First-principles data

Cs3KIn2Cl6 (space group C2/m); r2SCAN+SOC; spin splitting ΔE_VB: 0.00 meV; spin-splitting coefficient α_VB: 0.00 eV Å; spin-orbit-induced spin splitting in the conduction band: 0.00 meV; conduction-band spin-splitting coefficient α: 0.00 eV Å
FrNaHgF6 (space group #149); r2SCAN meta-GGA; number of electrons in occupied 5d states per Hg atom: 9.3; band center ε_5d − E_VBM of occupied Hg states: -5.42 eV; number of electrons in occupied 2p states per F atom: 5.6; band center ε_2p − E_VBM of occupied F states: -1.70 eV
La5Pd5Ag2 (space group #12); r2SCAN meta-GGA; interband ε_2 at 3 eV: 11; interband ε_2 at 5 eV: 6.6
Eu(SO4)F (space group Pnma); r2SCAN meta-GGA; VBM offset between the two spin channels: 0.15 eV; energy of the other spin channel's band edge above the conduction band minimum: 3.83 eV
Ti5Ge3 (space group P-31m), Sn substituting for Ge, 1 in 18; optB88-vdW; N(E) within ~0.4 eV of E_F: 0.795 states/eV per atom
MgYIr2Ga2 (space group #164); DFT (PBEsol); C33: 131.0 GPa; C44: 62.34 GPa; Hill-averaged Poisson ratio: 0.288; longitudinal acoustic velocity (polycrystalline average): 4.379 km/s; isotropic aggregate V_S: 2.388 km/s; θ_D^el: 307.1 K
ordered Sc0.2In0.4Ga0.4N (space group #44); r2SCAN meta-GGA; lowest optical-branch frequency at the BZ center (negative for an imaginary mode): 78.11 cm⁻¹
La3NTe3 (space group C2/m); r2SCAN+rVV10; effective electron mass m*_e (∥ [10−1]): 0.61 m_e; m_e* at 7° from [101]: 0.65 m_e; electron effective mass m_e* along the b direction: 1.1 m_e
AuTi4S8 (space group #216); r2SCAN meta-GGA; C_abs/V of a small sphere in water (400–700 nm): 16 μm²/μm³; C_abs/V of a small sphere in water (700–1350 nm): 5.7 μm²/μm³
K4La3BiS8 (space group #166); r2SCAN+rVV10; E_f: -1.89 eV per atom
AlN, Hf_{Al}-C_{N} pair; HSE06 hybrid DFT; spin magnetic moment in the +3 charge state: 1 Bohr magnetons; spin magnetic moment in the +1 charge state: 1 Bohr magnetons; spin magnetic moment in the 0 charge state: 0 Bohr magnetons; spin magnetic moment in the -1 charge state: 1 Bohr magnetons
Ti5Bi (space group Cmmm); r2SCAN meta-GGA; V_zz at the Bi nucleus: 18.6 ×10²¹ V/m²; EFG asymmetry (Bi): 0.02; Bi quadrupolar coupling constant C_Q (absolute value): 190 MHz; Bi NQR frequency ν_NQR (highest line): 31.6 MHz
NaMo2O2(PO4)(P2O7) (space group #2); r2SCAN+U; hull distance: 6 meV/atom; D_calc: 3.37 g/cm3
C12H14N4O2 (space group #14); r2SCANh; calculated E_g (direct): 4.133 eV
SnO (space group #31), [100], [001] shear strain component = +6.75%; HSE06+D3(BJ); calculated E_g (direct): 2.761 eV [experimental value: unstrained SnO (P4/nmm): smallest direct gap 2.5 eV]
Co4Cu3 (space group #139), lattice fixed to that of Co4Pd3; DFT (PBEsol); average nearest-neighbor distance: 2.505 angstrom; mean bond length between the Cu site and its 12 nearest neighbours: 2.639 angstrom
Ba3P6O6N8 (space group #147), La_{Ba} defect, Wyckoff 1a, (x, y, z) = (0, 0, 0), μ_i fixed by the compound's decomposition products; r2SCAN with HSE06 band edges (remark: further charges may be stable); defect formation energy at the valence band maximum (q = 0): 2.60 eV; defect formation energy at the valence band maximum (q = -1): 5.21 eV
La4AuAl3 (space group P4/mmm); r2SCAN meta-GGA; unscreened plasma energy of the conduction electrons: 3.22 eV; smallest eigenvalue of the unscreened plasma frequency tensor: 3.15 eV; lowest-energy plasmon: 11.84 eV; plasmonic quality factor −ε_1/ε_2 at 633 nm: 0.30; opaque-surface solar absorptance α_sol: 38 %; luminous transmittance of a 10 nm thick film: 20 %
SrMgSi (space group #62), Tm_{Sr} defect; r2SCAN with HSE06 band edges (remark: 4f levels left out); (+/0) level relative to the valence band maximum: 0.35 eV; donor ionization energy (+/0): 0.01 eV
LaPd2Zn2 (space group C2/m); r2SCAN meta-GGA; spectral width of the hyperbolic regime: 0.00 eV; average imaginary part of the interband relative permittivity (800–2500 nm): 37
Rb2VCl5 (space group #42); r2SCAN+SOC; orbital moment per V atom (M ∥ c): -0.034 Bohr magnetons; vanadium orbital moment m_orb for S ∥ a: -0.035 Bohr magnetons
cinnabar-type HgSe (space group P3221); r2SCAN+rVV10; first moment of the normalized mercury partial phonon density of states: 67 cm⁻¹; first moment of the normalized selenium partial phonon density of states: 140 cm⁻¹
NbFeGa (space group #189); r2SCAN meta-GGA; 11 component of the elastic stiffness tensor in Voigt notation: 251 GPa; 12 component of the elastic stiffness tensor in Voigt notation: 68.4 GPa; 13 component of the elastic stiffness tensor in Voigt notation: 112 GPa; 33 component of the elastic stiffness tensor in Voigt notation: 232 GPa; 44 component of the elastic stiffness tensor in Voigt notation: 89.8 GPa
K2IrS2 (space group #71); r2SCAN meta-GGA; E_f: -0.91 eV per atom